DFT (r2SCAN) run on YFe4Ge2 (space group Pnnm, No. 58) finished: ΔH_f = -0.30 eV per atom
DFT-PBEsol run on MgCu2SiSeTe3 (space group Cm, No. 8), under biaxial strain of +2.25% in the (001) plane, other dimensions fixed finished: lowest Γ-point phonon frequency excluding acoustic modes (imaginary reported as negative) = 50.15 1/cm
r²SCAN shifted to the HSE06 gap run on CaAl4S7 (space group Pmn2_1, No. 31) finished: refractive index at 589 nm for light polarized along a = 2.19, refractive index along the b axis at 589 nm = 2.18, n_c(589 nm) = 2.19
r²SCAN with HSE06 band edges run on CsK2Ho(PO4)2 (space group P-3m1, No. 164), O_i defect, at the chemical potential limit most favorable to the defect finished: defect formation energy of the +1 charge state for E_F at the valence band edge = 1.39 eV, defect formation energy of the 0 charge state for E_F at the valence band edge = 2.75 eV, defect formation energy of the -1 charge state for E_F at the valence band edge = 6.41 eV, defect formation energy of the -2 charge state for E_F at the valence band edge = 10.28 eV
MACE-MPA-0 (machine-learned potential) run on VWIn (space group P3m1, No. 156) finished: modulus of rigidity (Hill average) = 52.90 GPa, Hill Young's modulus E_H = 144.7 GPa, elastic constant C11 = 263.5 GPa, elastic constant C12 = 147.1 GPa, elastic constant C13 = 131.4 GPa, elastic constant C33 = 297.9 GPa
DFT (r2SCAN) run on spinel Tm2MgSe4 (remark: 4f levels left out) finished: bandgap temperature coefficient dE_g/dT at room temperature = -0.24 meV/K, zero-point renormalisation (ZPR) of E_g = -91 meV, ΔE_g at room temperature relative to the static-lattice gap = -135 meV, ΔE_g (0 K → 300 K) = -44 meV, mean ε_∞ = 5.60
DFT (r2SCAN) run on Nd2W2O7(TeO3)2 (space group P-1, No. 2) finished: ΔH_f = -2.41 eV per atom
r²SCAN+U run on Mn11Fe(PO4)12 (space group Pm, No. 6) finished: shear modulus = 35.0 GPa, Young's modulus of elasticity = 85.1 GPa, ν = 0.21, mass per unit volume = 3.61 g cm⁻³, bulk modulus −V(∂P/∂V) = 49.4 GPa, elastic anisotropy (universal index) = 4.1